Computed values

Q: What does r²SCAN with spin–orbit coupling give for InBiSe2 in R3m, no. 160 (remark: The undoped crystal's own electrons and holes change the coefficient by 10 μV/K or more up to 10¹⁸ per cm³ at 300 K, up to 10¹⁹ at 600 K and up to 10²⁰ at 900 K, and the second set's often at heavier doping and lower temperature too. Those values hang on the gap, and on giving electrons and holes the same relaxation time. r2SCAN usually makes a gap too narrow. HSE06 gives these bands a gap of 0.20 eV)?
A: The Seebeck coefficient at zero doping and 300 K with 1/τ(E) ∝ DOS(E) is -16 μV/K, the Seebeck coefficient at zero doping and 600 K with 1/τ(E) ∝ DOS(E) is -50 μV/K and the Seebeck coefficient at zero doping and 900 K with 1/τ(E) ∝ DOS(E) is -40 μV/K.

Task: estimate the AM05 result for GaAu3Ba in I4mm, no. 107.
Answer: average DOS within approximately ±0.4 eV of the Fermi level 0.420 states/eV per atom

Q: What does hybrid DFT (HSE06) give for substitutional sulfur on the oxygen site in Y6SeO12 in R-3, no. 148 (Wyck. 18f, x/a = 0.04, y/b = 0.18, z/c = 0.89)?
A: The charge-state transition level (3+/2+) referenced to the VBM is 0.30 eV, the charge-state transition level (3+/2+) under the CBM is 3.62 eV, the charge-state transition level (2+/0) referenced to the VBM is 1.58 eV and the charge-state transition level (2+/0) under the CBM is 2.34 eV.

Task: estimate the r²SCAN+rVV10 result for the interface between Cr(110) and Ta3N5(011) (pseudobrookite type) (remark: this method failed its lab check).
Answer: ideal work of separation 2.41 J/m2, Wad (capped at 2γ_metal) 2.41 J/m2 and equilibrium wetting angle θeq 103 deg

Task: estimate the band alignment in G0W0 (on r²SCAN's bands) result for a (001)-oriented InZn8LiSe7S3 surface in P2/m, no. 10.
Answer: G0W0 ionization potential of the most stable surface 7.50 eV and surface electron affinity χ at the G_0W_0 level 4.73 eV

Q: What does DFT (r2SCAN) give for ZrRuTe in F-43m (remark: signs depend on the cell's orientation)?
A: The piezoelectric stress coefficient e14 is -0.70 C/m².

Q: What does DFT (r2SCAN) give for RaCa2(CO3)2F2 in Cmcm?
A: The C-site Vzz is 3.07 ×10²¹ V/m², the η of the EFG at C is 0.05, the F-site Vzz is -0.85 ×10²¹ V/m² and the η of the EFG at F is 0.45.

Q: What does DFT (r2SCAN) give for Al3PdY2 in P63/mmc, no. 194?
A: The C11 is 178 GPa, the C12 is 53.2 GPa, the C13 is 53.4 GPa, the C33 is 180 GPa and the C44 is 58.7 GPa.

Task: estimate the DFT (r2SCAN) result for LaGaP2O8 in P-3, no. 147.
Answer: n(La 5d) per atom summed over filled states 1.0, occupied La 5d band centre relative to the VBM -2.64 eV, n(La 4f) per atom summed over filled states 0.2, occupied La 4f band centre relative to the VBM -1.53 eV, n(Ga 4s) per atom summed over filled states 0.5 and occupied Ga 4s band centre relative to the VBM -7.53 eV

Task: estimate the HSE06 with spin–orbit coupling result for the Zn0.125Cd0.625Mg0.25Te/InAlSb (In content 87.5%) interface (substrate: InSb(110)) (remark: this method failed a lab check: barrier for electrons).
Answer: CBM of In0.875Al0.125Sb relative to Zn0.125Cd0.625Mg0.25Te -0.533 eV

Task: estimate the DFT (r2SCAN) result for Be4Te3Se in P-4m2, no. 115.
Answer: mean onsite force constant of the beryllium atoms 108 N/m, mean onsite force constant of the tellurium atoms 155 N/m and mean onsite force constant of the selenium atoms 132 N/m

Task: estimate the DFT (r2SCAN) result for terbium formate (Tb(HCO2)3) in R3m, no. 160.
Answer: C11 154 GPa, C12 81.4 GPa, C13 57.0 GPa, C33 144 GPa, C44 37.8 GPa and C14 -8.5 GPa

Task: estimate the DFT (r2SCAN) result for Al3In2P2As3 in R3m, no. 160 (remark: without LO-TO splitting).
Answer: highest Γ-point phonon frequency 435 cm^-1

Q: What does DFT (r2SCAN) give for La2Mg4CuAg in Amm2?
A: The C44 is 29.1 GPa, the C55 is 23.8 GPa and the C66 is 45.0 GPa.

Task: estimate the DFT-PBEsol result for Zn2GaZr in I4/mmm, no. 139 (lattice parameters set to ZrGaAl2 values).
Answer: lowest zone-centre optic mode frequency (negative when imaginary) 16.21 cm^-1

Q: What does DFT (r2SCAN) give for MoYN2 in Pnma, no. 62?
A: The B0 is 225 GPa.